DFT results

[DFT-r2SCAN] BeMg2Te3 (Cmc21): unit-cell volume (Z = 4) = 712.1 Å³
[optB88-vdW] AlInN2 (Cm): unit-cell volume = 209.2 Å³, number of formula units Z = 4
[DFT-PBEsol] Hg4S3Te (Pmn21): unit-cell volume (16 atoms) = 441.8 Å³
[DFT (LDA)] KScO2 (No. 166): unit-cell volume (hexagonal axes, 12 atoms) = 155.1 Å³, volume per atom = 12.93 Å³